r²SCAN run on lithium zinc oxide (Li6ZnO4) (No. 137) finished: convex hull distance ΔE_hull = 0.0 meV per atom, cohesive energy = 3.97 eV per atom, crystal density = 2.92 g/cm3
r2SCAN+rVV10 run on Ag3SbTe4 (No. 12) finished: total magnetic moment per atom = 0.0 Bohr magnetons per atom
r²SCAN run on intermetallic Ti3Rh4Cu (No. 166) finished: worst-axis ρ0λ = 22.7 ×10⁻¹⁶ Ω m²
r²SCAN run on dysprosium copper antimonide (DyCuSb2) (No. 129) finished: formation energy = -0.7 eV per atom
r²SCAN run on intermetallic Ca2CoSn5 (No. 122) finished: total magnetic moment per atom = 0.0 Bohr magnetons per atom
r2SCAN+rVV10 run on RhGeTe3 (No. 148), hole self-trapping (remark: no self-trapped carrier was found) finished: E_trap = 0.00 eV
r²SCAN run on intermetallic Fe2Pd3 (No. 139) finished: closest Fe–Pd contact distance = 2.64 Å
r²SCAN run on copper rhodium fluoride (CuRhF6) (No. 148) finished: mean on-site interatomic force constant (IFC) for Cu = 272 N/m, mean on-site interatomic force constant (IFC) for Rh = 624 N/m, mean on-site interatomic force constant (IFC) for F = 144 N/m
r2SCAN+rVV10 run on C4H16ClI5N8S4 (No. 14) finished: average Bader volume per C atom = 6.4 Å3, average Bader volume per H atom = 3.0 Å3, average Bader volume per N atom = 16.9 Å3, average Bader volume per S atom = 25.0 Å3, average Bader volume per I atom = 51.0 Å3, average Bader volume per Cl atom = 31.8 Å3
r²SCAN run on intermetallic ScAg2Bi (No. 123) finished: worst-axis ρ0λ = 33.2 ×10⁻¹⁶ Ω m²
r²SCAN run on hafnium titanium aluminum nitride (HfTi2AlN) (No. 63) finished: bulk modulus = 155 GPa
r²SCAN run on barium aluminum tin silicide (Ba3Al2SnSi) (No. 44) finished: V/N = 34 Å³ per atom
MACE-MPA-0 (machine-learned potential) run on intermetallic Nb10FeRe (No. 139) finished: Voigt–Reuss–Hill shear modulus = 37.31 GPa, E_Hill = 105.5 GPa, C11 = 254.7 GPa, C12 = 212.1 GPa, C13 = 144.0 GPa, C33 = 316.1 GPa
r²SCAN run on intermetallic YSc2Sn (No. 63) finished: stiffness matrix element C11 = 101 GPa, stiffness matrix element C12 = 36.0 GPa, stiffness matrix element C13 = 50.3 GPa, stiffness matrix element C22 = 136 GPa, stiffness matrix element C23 = 43.0 GPa, stiffness matrix element C33 = 93.3 GPa
GGA-PBEsol run on scandium aluminum oxide (ScAlO3) (No. 26) finished: me* = 1.49 mₑ
r2SCAN+rVV10 run on melt-quenched amorphous Si-B-O-N (cation ratio Si:B = 81:19, N/(N+O) = 0.06) (remark: a learned potential made the glass) finished: Born effective charge averaged over B atoms = 2.15 e, Born effective charge averaged over N atoms = -1.82 e, Born effective charge averaged over O atoms = -1.60 e, Born effective charge averaged over Si atoms = 3.15 e
HSE06 run on Ag2Al2TeS3 (No. 5), aluminum vacancy (V_Al) (remark: further charges may be stable) finished: (+3/+2) defect level above the top of the valence band = 0.19 eV, (+3/+2) defect level below the bottom of the conduction band = 2.41 eV, (+2/+1) defect level above the top of the valence band = 0.23 eV, (+2/+1) defect level below the bottom of the conduction band = 2.37 eV
r²SCAN run on VRh4Al5 (P4/mmm) finished: worst-axis ρ0λ = 64.2 ×10⁻¹⁶ Ω m²
r²SCAN run on intermetallic Fe8Co7Cu (No. 221) finished: bulk modulus = 196 GPa
BLYP run on Zr2Ta3Nb3O12 (P1) (remark: doubtful: it includes the strain energy of another functional's geometry) finished: excess enthalpy over a mechanical mixture of R-3 ZrNb3O6 and R-3 ZrTa3O6 = -4.257 meV per atom
HSE06 run on Ce2Si2O7 (P21/c) finished: max. abs. magnetic moment per Ce atom (within atomic spheres) = 0.94 μB
HSE06 run on potassium cadmium iron oxide (K2CdFeO4) (No. 82) finished: max. abs. magnetic moment per Fe atom (within atomic spheres) = 3.06 μB, max. abs. magnetic moment per O atom (within atomic spheres) = 0.11 μB
r²SCAN run on SrAuZn11 (C2/m) finished: Sr 4d contribution to N(EF) in states per eV per Sr atom = 0.96, Au 5d contribution to N(EF) in states per eV per Au atom = 0.087, Zn 3d contribution to N(EF) in states per eV per Zn atom = 0.008
r²SCAN run on Y2(CN2)3 (C2/m) finished: formation energy = -0.9 eV per atom